Calculated properties

r²SCAN run on Sn₂Ti₃O₁₀ [Cmm2] finished: hole mass (along a) = 1.6 m_e, hole mass (along b) = 1.6 m_e, hole mass (along c) = 3.5 m_e
r2SCAN+rVV10 run on ScAc₂Rb₃S₆ [C2/m] finished: hole mass (at 4° from a) = 1.8 m_e, hole mass (along b) = 2.2 m_e, hole mass (at 4° from the normal to the ab plane) = 5.8 m_e
r²SCAN run on BaDy2PdO5 [P4/mbm] finished: hole mass (in the ab plane) = 3.5 m_e, hole mass (along c) = 2.5 m_e
r2SCAN+U run on Mn₂Ca₃O₆ [I4/mmm] finished: hole mass (in the ab plane) = 7.5 m_e, hole mass (along c) = 1.1 m_e
r2SCAN+U run on CoP₄O₁₂ [P2₁] finished: hole mass (along b) = 4.1 m_e, hole mass (along [101]) = 8.1 m_e
r2SCAN+rVV10 run on SnInHoCl₆ [P312] finished: hole mass (in the ab plane) = 1.2 m_e, hole mass (along c) = 3.5 m_e
r2SCAN+rVV10 run on Fr2CaBr4 [I4/mmm] finished: hole mass (in the ab plane) = 9.7 m_e, hole mass (along c) = 4.8 m_e
r2SCAN+U+rVV10 run on Rb3Cd2MnCl9 [P-3m1] finished: hole mass (in the ab plane) = 0.77 m_e, hole mass (along c) = 0.88 m_e
r²SCAN run on Ga₂TlRbF₈ [I-4] finished: hole mass (in the ab plane) = 4.2 m_e, hole mass (along c) = 8.9 m_e
r2SCAN+U run on ganomalite (MnPb₉Ca₅Si₉O₃₃) finished: hole mass (in the ab plane) = 35 m_e
r2SCAN+rVV10 run on C₆H₆AsBrO₃ [P2₁/c] finished: hole mass (at 3° from [101]) = 2.2 m_e, hole mass (along b) = 9.9 m_e, hole mass (at 8° from [10−1]) = 49 m_e
r2SCAN+U+rVV10 run on Tl3Fe2Cl9 [P-3m1] finished: hole mass (in the ab plane) = 1.5 m_e, hole mass (along c) = 1.6 m_e
r2SCAN+rVV10 run on C₂H₈Mn₂N₂Se₂ [Pbca] finished: hole mass (along a) = 1.4 m_e, hole mass (along c) = 3.8 m_e
r2SCAN+rVV10 run on C₆H₂PO₂F₅ [P2₁] finished: hole mass (along a) = 2.3 m_e, hole mass (along b) = 9.3 m_e
r²SCAN run on GaP₂O₆F [C2/c] finished: hole mass (normal to the bc plane) = 1.4 m_e, hole mass (along b) = 6.5 m_e, hole mass (along c) = 32 m_e
r²SCAN run on Pd₂LaH₃ [Cc] finished: hole mass (at 17° from c) = 0.89 m_e, hole mass (along b) = 1.1 m_e, hole mass (at 17° from the normal to the bc plane) = 1.8 m_e